DFT results

r2SCAN meta-GGA predicts that cubic KAg4Hg3F12 (Im-3, #204) has a total magnetic moment of 1.0 μB/formula unit.
r2SCAN meta-GGA gives monoclinic Mn2Co5Ir13 (Cm, #8) (remark: the magnetic order is undecided) a magnetic moment of 6.68 μB/formula unit.
r2SCAN meta-GGA predicts that tetragonal LuFe4Ge2 (P4_2/mnm, #136) has a magnetic moment of 8.91 μB per formula unit.
r²SCAN+rVV10 predicts that hexagonal ScBi (P6_3/mmc, #194) has a total spin moment of 0.00 μB/formula unit.
HSE06 hybrid DFT gives tetragonal Rb2NaHoF6 (I4/m, #87) (remark: other calculations of this phase find no net moment) a total magnetic moment of 4.0 μB per formula unit.
r²SCAN+U predicts that monoclinic BaCo3(P2O7)2 (P2_1/c, #14) has a net magnetic moment of 0.00 μB per formula unit.
r2SCAN meta-GGA gives monoclinic Ag2Hg2GeO5 (C2, #5) a net moment of 0.00 μB/formula unit.
r2SCAN meta-GGA gives tetragonal Li3Mn2Cu2P3 (I4mm, #107) a net magnetic moment of 0.00 μB/formula unit.
r2SCAN meta-GGA predicts that NaRuBiSbO6 (R3) (remark: another spin order may be lower) has a net moment of 1.0 μB/formula unit.
LAK predicts that hexagonal AuCrO2 (P6_3/mmc, #194) (remark: not the ground state) has a total moment μ_tot of 3.0 μB per formula unit.
r²SCAN+rVV10 gives rhombohedral Ru2Co5 (R-3m, #166) (remark: another spin order may be lower) a total spin moment of 10.04 μB/formula unit.
GGA-PBE gives orthorhombic CsPO3 (Cmc2_1, #36) a total moment μ_tot of 0.00 μB per formula unit.
r2SCAN meta-GGA gives LiNiN (Pmc21) a net moment of 0.00 μB/formula unit.
r2SCAN meta-GGA predicts that orthorhombic Ca2BN2H (Pnma, #62) has a magnetic moment per formula unit of 0.00 μB.
r²SCAN+rVV10 predicts that SrSbTe2 (P4/mmm) has a total spin moment of 0.00 μB/formula unit.
r²SCAN+U predicts that monoclinic CaGdTiMoO6 (P2_1, #4) (remark: the magnetic order is undecided) has a total spin moment per formula unit of 0.00 μB.